First-principles data

DFT (PBEsol) gives Hg₂GeSe (P3̄m1, trigonal) a net moment of 0.00 μB/formula unit.
r2SCAN meta-GGA predicts that MoVRbO₆ (Cc, monoclinic) has a net magnetisation of 0.00 μB per formula unit.
r²SCAN+rVV10 gives ZnSiBi₂ (I4̄2d, tetragonal) a net magnetisation of 0.00 μB per formula unit.
r²SCANh gives Zn₄MgO₅ (Cmc2₁, orthorhombic) a net moment per formula unit of 0.00 μB.
HSEsol predicts that Au₅KS₄ (I4/m, tetragonal) has a total magnetic moment per formula unit of 0.00 μB.
r2SCAN meta-GGA gives Pt₂IrW (I4̄m2, tetragonal) a magnetic moment per formula unit of 0.00 μB.
r2SCAN meta-GGA predicts that Fe₉Se₁₀ (P1̄, triclinic) (remark: another spin order may be lower) has a magnetic moment per formula unit of 30.40 μB.
HSE03 gives V₂HfSnS₈ (P2/m, monoclinic) (remark: another spin order may be lower) a magnetic moment per formula unit of 2.05 μB.